Computed values

When ZnInZr2 (space group P4/mmm) is calculated with BLYP, the E_f is -0.2 eV per atom.
When TcLaLi2N4 (space group Pmn2_1) is calculated with r2SCAN meta-GGA, the E_f is -0.9 eV per atom.
When TiPb3O6 (space group Cmc2_1) is calculated with r2SCAN+rVV10, the E_f is -1.8 eV per atom.
We ran r2SCAN meta-GGA on ZnRuBa4 (space group F-43m) (spin polarization neglected) and found that its E_f is 0.1 eV per atom.
We ran HSE06 hybrid DFT on GaCaON (space group Pca2_1) and found that its E_f is -1.6 eV per atom.
When Cu4Mo4S7 (space group Pc) (no spin) is calculated with r2SCAN+rVV10, the E_f is -0.6 eV per atom.
When Pt3Rh3Mn2 (space group Pmmm) is calculated with r2SCAN meta-GGA, the E_f is -0.4 eV per atom.
We ran r2SCAN+U on CeKP4O12 (space group P2_1/c) and found that its E_f is -2.8 eV per atom.